| Crystal | Space group | Case | Functional | Remark | Result |
|---|---|---|---|---|---|
| ordered Ba0.5Ca0.5Ga2O4 | Imm2, no. 44 | mobile holes (h⁺) | r2SCAN + SOC | - | highest power factor over relaxation time (300 K) 9.3 ×10¹⁰ W/(m K² s); highest power factor over relaxation time (600 K) 15 ×10¹⁰ W/(m K² s); highest power factor over relaxation time (900 K) 16 ×10¹⁰ W/(m K² s) |
| TiPt6Pd | P4/mmm | -2% biaxial strain in the (001) plane | DFT-PBEsol | - | volume 14.6 Å³/atom |
| ordered LiHf0.5Zr0.5PtGa | P-4m2, no. 115 | - | hybrid DFT (HSE06) | - | calculated band gap 1.78 eV |
| ThSiSe | I4/mmm, no. 139 | - | HSE06 + SOC | - | undoped Seebeck coefficient (a, 300 K) 23 μV/K; undoped Seebeck coefficient (a, 600 K) 33 μV/K |
| Al2Fe3Si3 | P-1, no. 2 | hydrogen in an interstitial position, growth conditions giving the lowest defect formation energy | r2SCAN with HSE06 band edges | further charges may be stable | formation energy with Fermi level at valence band top (charge +1) 1.00 eV; formation energy with Fermi level at valence band top (charge 0) 1.45 eV |
| RuOF | P42/m | - | DFT (r2SCAN) | - | shear modulus 53.2 GPa; Young's modulus 145 GPa; Poisson ratio 0.36; density 6.53 g/cm³; hydrostatic bulk modulus 174 GPa; universal anisotropy index 3.8 |
| GaLa3O | Pm-3m, no. 221 | (1 0 0) surface plane, LaGa-terminated, with La2O beneath and, on the other side, La2O-terminated, with LaGa beneath | r2SCAN+rVV10 | - | mean surface energy 1.01 J/m²; mean tensile surface stress averaged over directions 1.2 N/m |
| Ga2Rh3Ca | P6/mmm, no. 191 | - | DFT (r2SCAN) | - | bulk modulus 141 GPa |